{"formula": "ScRu3B2", "sg": "P6/mmm", "xc": "r2SCAN meta-GGA", "volume of the unit cell (Z = 1) [Å³]": 75.30, "volume per atom [Å³]": 12.55}
{"formula": "CrCo3", "sg": "Pm-3m", "xc": "HISS", "remark": "doubtful: the cell isn't fully relaxed", "volume of the unit cell [Å³]": 50.97, "number of formula units Z": 1}
{"formula": "Al4PAs3", "sg": "Pm", "xc": "GFN1-xTB (tight binding)", "volume of the unit cell [Å³]": 172.1, "number of formula units Z": 1}
{"formula": "Al3InN4", "sg": "C2/m", "xc": "PET-OMat-S (machine-learned potential)", "volume of the unit cell [Å³]": 154.0, "number of atoms in the cell": 16, "volume per atom [Å³]": 9.627}
{"formula": "Cr3FeNi12", "sg": "P4/mmm", "xc": "r2SCAN meta-GGA", "volume of the unit cell (Z = 1) [Å³]": 175.4}
{"formula": "tetragonal perovskite strontium zirconate", "xc": "HSE06 hybrid DFT", "volume of the unit cell [Å³]": 277.4, "number of formula units Z": 4}
{"formula": "Sr2CN2H2", "sg": "P-3m1", "xc": "HSE06 hybrid DFT", "volume of the unit cell [Å³]": 119.0, "number of formula units Z": 1, "volume per atom [Å³]": 17.00}
{"formula": "Nb3Cr5", "sg": "Cmmm", "xc": "PET-OMat-S (machine-learned potential)", "volume of the unit cell (Z = 2) [Å³]": 226.2}
{"formula": "MnGe3Te4", "sg": "P3m1", "xc": "r2SCAN+rVV10", "volume of the unit cell [Å³]": 412.6, "number of formula units Z": 2, "volume per atom [Å³]": 25.79}
{"formula": "SiTeO4", "sg": "Cmmm", "xc": "MACE-MPA-0+D3(BJ) (machine-learned potential)", "volume of the unit cell [Å³]": 131.8, "number of atoms in the cell": 12}
{"formula": "Na4Ba4CaCd3Ga4Se16", "sg": "I-4", "xc": "r2SCAN meta-GGA", "volume of the unit cell (Z = 2) [Å³]": 1805, "volume per atom [Å³]": 28.20}
{"formula": "sodium metaborate", "sg": "I-42d", "xc": "r2SCAN meta-GGA", "volume of the unit cell (Z = 4) [Å³]": 135.0}